| Compound | Space group | Theory | Remark | Result |
|---|---|---|---|---|
| TlCr3O8 | No. 12 | DFT-HSE06 | - | unit-cell volume 381.4 Å³; number of atoms in the cell 24; volume per atom 15.89 Å³ |
| Cu2BeSiTe4 | No. 82 | r2SCAN+rVV10 | - | unit-cell volume (16 atoms) 396.2 Å³ |
| Ru2Co3Si10 | I4/mmm | PET-OMat-S (machine-learned potential) | - | unit-cell volume (30 atoms) 413.9 Å³ |
| Fe3Pt2Pd3Mn4 | P2/m | DFT-PBEsol | not the ground state | unit-cell volume (Z = 1) 161.8 Å³ |